Computed values

cubic Co2 Yb1 (Fd3̄m) | DFT-PBEsol (remark: doubtful) | total magnetic moment per formula unit: 2.67 μB
KSnSb (P63mc) | r2SCAN+rVV10 | magnetic moment: 0.00 μB per formula unit